{"compound": "triclinic ordered BaSb1.5As0.5P", "space_group": "P1", "method": "r²SCAN", "energy of mixing from BaAs2P and BaSb2P in the C2/m structure [meV/atom]": 10.05}